First-principles data

crystal  method  valence-band offset (ZnGeN2 minus SrMnO3) [eV]  conduction-band offset (ZnGeN2 minus SrMnO3) [eV]
film of orthorhombic ZnGeN2(010) on cubic SrMnO3(100)  r2SCAN+rVV10 with HSE06 band edges  0.20  1.51